| formula | space group | functional | density [g/cm³] | cohesive energy [eV/atom] |
|---|---|---|---|---|
| Cs2Co2O5 | P-3c1 | r2SCAN | 3.63 | 4.09 |